Computed values

- Tl7InS4 (P3m1): MS2 (remark: doubtful: it includes the strain energy of another functional's geometry) mixing enthalpy with respect to P3̄m1 In₂S and P3̄m1 Tl₂S -2.516 meV/atom